Calculated properties

Crystal; Symmetry; Method; Result
HfZrRhPd; F-43m; r2SCAN; cell volume V (Z = 4) 286.2 Å³
Fe₂Pt₃Ni₃; P4mm; PBEsol; cell volume V (8 atoms) 100.6 Å³
Al₅P₂Sb₃; I4̄m2; HSEsol; cell volume V (20 atoms) 500.9 Å³
CuGe2P3; Imm2; vdW-DF2; "cell volume V 259.3 Å³; number of atoms in the cell 12"